First-principles data

| Formula | Symmetry | System | Theory | Result |
|---|---|---|---|---|
| Hf5Ru4Ir | P4/mmm | - | r²SCAN | intensity reflection coefficient at 450 nm 44 %; intensity reflection coefficient at 550 nm 46 %; intensity reflection coefficient at 633 nm 51 %; intensity reflection coefficient at 650 nm 52 % |
| BeGeP2 | I-42d | (110) surface | r²SCAN+rVV10 | surface IP 5.64 eV |
| K3La3ZrS8 | R-3m | - | r²SCAN+rVV10 | electron effective mass 0.84 m_e |
| AuAg | P4/nmm | - | vdW-DF3-opt1 | volume per atom 17.1 Å³/atom |
| RbNa2MnCl6 | P1 | - | r²SCAN+U+rVV10 | magnetisation μ0M 0.18 T |
| CsPb(CO₃)F | P6̄m2 | - | r²SCAN | in-plane electron effective mass m*ab 1.5 m_e; electron effective mass along the c axis 0.30 m_e |
| CuAl2Se4 | I-42m | (101) surface, 4.8 Å film | r²SCAN | DOS near EF (about ±0.2 eV) 1.053 states/eV per atom |
| Fe2RhPt3 | Cmmm | - | r²SCAN | plasma frequency 4.98 eV; rms band velocity at the Fermi level 4.17 ×10⁵ m/s; resistivity–mean free path product (ρλ) 10.5 ×10⁻¹⁶ Ω m²; min. plasma freq. 4.16 eV; plasma frequency along the direction where it is highest 5.84 eV; ρ0λ along the best axis 7.39 ×10⁻¹⁶ Ω m² |